formula  space group  method  remark  result
LiCoTe2  P-3m1  PBE  -  magnetic moment 0.00 μB/formula unit
Li2Mg4Si2Te  P-3m1  HSE06+D3  -  net moment per formula unit 0.00 μB
CeIrSi2  Cmcm  r²SCAN  -  magnetic moment 0.00 μB/formula unit
Cs2Pd2Cd  R-3m  r²SCAN+rVV10  -  net moment per formula unit 0.29 μB
Sc2MnCuCd4  Amm2  GAM  another spin order may be lower  magnetic moment 3.34 μB per formula unit
Cu2CdSnO4  P4mm  LDA+U  doubtful  magnetic moment per formula unit 0.00 μB
Pd15Se2  P4mm  r²SCAN  the magnetic order is undecided  net moment m per formula unit 3.49 μ_B
Ca2GeS3  P-3m1  r²SCAN+rVV10  -  total spin moment 0.00 μB per formula unit
Cu(IO3)3  P63  r²SCAN+rVV10  -  net moment per formula unit 2.00 μB
NbNS4  P-1  vdW-DF-cx  -  net moment m per formula unit 0.00 μ_B
Bi2CoTe5  C2/m  r²SCAN+rVV10  -  magnetic moment 0.00 μB/formula unit
BiInF8  P21/c  HSE06+D3  -  net magnetic moment 0.00 μB per formula unit